Computed values

orthorhombic Ba5Sb2O10 [Cmc21] | r2SCAN | effective mass of electrons: 0.47 m₀